Computed values

At the r2SCAN level, intermetallic Rh<sub>2</sub>NbIn (P4/mmm, tetragonal) shows a rigidity modulus of 81.1 GPa, a Young's modulus (Y) of 214 GPa, a Poisson's coefficient ν of 0.32, a crystallographic density D<sub>x</sub> of 10.7 g/cc, a B of 196 GPa and a Ranganathan–Ostoja-Starzewski anisotropy index of 0.25.

At the HSE06 level, an O monovacancy (V<sub>O</sub>) in a-SiO<sub>2</sub> (site mean, ε<sub>F</sub> = ε<sub>VBM</sub>, chemical potential taken from the total energy of the O<sub>2</sub> molecule) (remark: this method failed its lab check; a learned potential made the glass; HSE06 spreads holes too much in silica) shows a formation energy for q = +2 of -0.07 eV, a formation energy for q = +1 of 3.11 eV, a formation energy for q = 0 of 5.04 eV, a formation energy for q = -1 of 12.56 eV and a formation energy for q = -2 of 19.64 eV.

According to r2SCAN, intermetallic RhZn<sub>4</sub> (I4/m, tetragonal) has a magnetization M of 0.00 μB per atom.

At the r2SCAN level, intermetallic Sc<sub>2</sub>RhGa (Fm-3m, cubic) shows a DOS at E<sub>F</sub> of 0.50 per eV per atom.

At the r2SCAN level, the hafnium titanium indium carbide Hf<sub>3</sub>TiIn<sub>2</sub>C<sub>2</sub> (P3m1, trigonal) shows an elastic stiffness C11 of 293 GPa, an elastic stiffness C12 of 67.6 GPa, an elastic stiffness C13 of 63.5 GPa, an elastic stiffness C33 of 261 GPa, an elastic stiffness C44 of 90.0 GPa and an elastic stiffness C14 of 2.4 GPa.

According to r2SCAN+U, BiCr<sub>3</sub>(BO<sub>3</sub>)<sub>4</sub> (R32, rhombohedral) (at 300 kelvin) has a κ<sub>L</sub> along a of 8.9 W m⁻¹ K⁻¹, a b-axis lattice thermal conductivity of 8.9 W m⁻¹ K⁻¹ and a lattice thermal conductivity along [001] of 9.6 W m⁻¹ K⁻¹.

According to HSE06, the nickel platinum selenide Ni<sub>2</sub>PtSe<sub>6</sub> (C2/m, monoclinic) has a theoretical band gap including spin-orbit coupling of 0.00 eV.

At the r2SCAN+rVV10 level, Y<sub>3</sub>SbTe<sub>2</sub> (Immm, orthorhombic) shows a ΔE<sub>f</sub> of -1.54 eV atom⁻¹.

According to r2SCAN, monoclinic Cu<sub>2</sub>GeS<sub>3</sub> (Cc, monoclinic) (remark: signs depend on the cell's orientation) has a piezoelectric constant d11 of 1.2 pC/N, a piezoelectric constant d12 of -0.5 pC/N, a piezoelectric constant d13 of -0.4 pC/N, a piezoelectric constant d15 of -0.2 pC/N, a piezoelectric constant d24 of -0.2 pC/N and a piezoelectric constant d26 of -0.7 pC/N.

According to r2SCAN+rVV10, Pmmn CuTe(001) on I-43d Cu15Si4(100) has a W<sub>sep</sub> of 0.830 J/m², a shortest interatomic distance across the interface of 2.53 angstrom and a work function of CuTe minus that of Cu<sub>15</sub>Si<sub>4</sub> of -0.204 eV.

At the r2SCAN level, MnIr2Al4 (R-3m) shows a V/N of 14.9 Å3/atom.

According to r2SCAN, PbFCl-type LaSeF has a magnetization M of 0.00 μB per atom.

According to r2SCAN, a dilute solid solution of copper in intermetallic Mn<sub>7</sub>Pd<sub>9</sub> (I4/mmm, tetragonal) (remark: it replaces Pd; with a chemical potential of -0.35 eV for the replaced atom) has a heat of solution ΔH<sub>sol</sub> from the pure element of -0.22 eV.

According to r2SCAN, intermetallic NiIr<sub>3</sub> (Imm2, orthorhombic) has a product of resistivity and electron mean free path along the least favourable axis of 9.24 ×10⁻¹⁶ Ω m² and a spin polarization P of the electric current of 3 %.

According to r2SCAN, Ta<sub>5</sub>Si<sub>3</sub>B (P6<sub>3</sub>/mcm, hexagonal) has a partial DOS of Ta 5d states at E<sub>F</sub> per eV and Ta atom of 0.57, a partial DOS of Si 3p states at E<sub>F</sub> per eV and Si atom of 0.095 and a partial DOS of B 2p states at E<sub>F</sub> per eV and B atom of 0.13.

According to r2SCAN, BPSe<sub>4</sub> (I-4, tetragonal) has a basal-plane hole effective mass of 0.71 m0 and an effective mass of holes in the c direction of 0.34 m0.

According to r2SCAN, trirutile ZnTa<sub>2</sub>O<sub>6</sub> has a position of the strongest Raman peak of 678 1/cm, a percent area of the most intense Raman band of 32, a scattering efficiency of the strongest Raman line of 310 ×10⁻⁹ per cm per sr, a spectrally integrated Raman efficiency (all bands) of 970 ×10⁻⁹ per cm per sr and an average electronic dielectric constant of 5.10.

At the r2SCAN level, Ca2Cu3Ga (P63/mmc) shows a lightness (L*) of 83, a CIELAB red-green coordinate a* of -5, a b* value of 7 and a chroma C* of 9.

According to r2SCAN, intermetallic Ta<sub>3</sub>WMo<sub>8</sub> (P1, triclinic) has an average QTAIM charge of Ta of 0.54 e, an average QTAIM charge of W of -0.44 e and an average QTAIM charge of Mo of -0.15 e.

According to r2SCAN+rVV10 shifted to the HSE06 gap, C<sub>32</sub>H<sub>30</sub>Cu<sub>2</sub>N<sub>6</sub>O<sub>6</sub> (P-1, triclinic) has a n(0) of 1.74, a high-frequency dielectric constant ε<sub>∞</sub> of 3.03, a n(589 nm) of 1.78, a birefringence Δn at long wavelengths of 0.357, a birefringence value (Δn) at λ = 589 nm of 0.393 and a constringence of 27.

At the HSE06 level, a Sb atom occupying a Sn lattice site (Sb<sub>Sn</sub>) in antiperovskite Yb<sub>3</sub>SnO (Pm-3m, cubic) (substituted fraction x = 1/8) (remark: doubtful) shows a density of states N(E) averaged over approximately E<sub>F</sub> ± 0.4 eV of 0.069 states/eV per atom.

According to r2SCAN+U, SrYCuFeO<sub>5</sub>(001) (P4/nmm, tetragonal) (remark: may be polar) has a surface energy of 1.04 J/m².

At the LDA level, a two-dimensional structure of SiP (R-3m, rhombohedral) (thickness of 2 layers) shows an energy of cleavage of 0.20 J/m².

According to r2SCAN, the Ca interstitial (Ca<sub>i</sub>) in a-SiN<sub>1.333</sub> (site-averaged, E<sub>F</sub> at VBM, μ_Ca from fcc Ca) (remark: the same calculation in HSE06 failed its lab check in oxides; a learned potential made the glass) has a formation energy for q = +2 of -3.59 eV and a formation energy for q = +1 of -1.97 eV.

According to N12, HfZrMo2N4 (R3m) has a theoretical energy gap of 0.00 eV.

According to r2SCAN, the copper chromium sulfide Cu<sub>2</sub>CrS<sub>4</sub> (Imma, orthorhombic) has a first-neighbor distance r(Cu–S) of 2.24 angstrom and a first-neighbor distance r(Cr–S) of 2.37 angstrom.

According to r2SCAN+rVV10, the AgMg (110)–rutile-structured IrO<sub>2</sub> (100) interface has a metal–substrate distance of 1.04 angstrom.

According to r2SCAN+rVV10, the hexagonal MoS<sub>2</sub> (0001)/Cu<sub>3</sub>VS<sub>4</sub> (110) interface has a W<sub>sep</sub> of 0.487 J/m², a shortest interatomic distance across the interface of 2.18 angstrom and an interfacial dipole of -0.217 eV.

According to r2SCAN+rVV10, the hafnium sulfide HfS<sub>2</sub> (R-3m, rhombohedral) has a B/G ratio of 1.64, a longitudinal sound velocity v<sub>L</sub> of 3.41 km/s, a transverse wave speed c<sub>T</sub> of 1.98 km/s, a Debye-averaged speed of sound of 2.19 km/s, a θ<sub>Debye</sub> of 231 K and a minimum lattice thermal conductivity of 0.51 W m⁻¹ K⁻¹.

At the r2SCAN+U+rVV10 level, RbAgFe2Br8 (P-3) shows a Rb-site V<sub>zz</sub> of 0.008 ×10²¹ V/m², a rubidium electric field gradient (EFG) asymmetry parameter of 0.82, a Rb quadrupolar coupling magnitude of 0.026 MHz, a maximum rubidium nuclear quadrupole resonance (NQR) frequency of 0.014 MHz, an Ag-site V<sub>zz</sub> of -0.88 ×10²¹ V/m² and a silver electric field gradient (EFG) asymmetry parameter of 0.14.

According to PET-OMAD-S (machine-learned potential), TiSnS<sub>2</sub>Se<sub>2</sub> (Imm2, orthorhombic) has a modulus of rigidity (Hill average) of 19.68 GPa, a Young's modulus E in the Hill approximation of 50.06 GPa, a Poisson's ratio (Voigt–Reuss–Hill average) of 0.272, a polycrystalline longitudinal sound velocity of 3.635 km/s, a transverse elastic wave velocity in the polycrystal of 2.034 km/s and a Θ<sub>D</sub> (elastic) of 238.4 K.

According to HSE06, Cl on O's site in Ca2MgO3 (P-3m1) (site 2d at 1/3 2/3 0.85) has a (+1/0) defect level above the top of the valence band of 5.68 eV and a (+1/0) defect level below the bottom of the conduction band of 0.05 eV.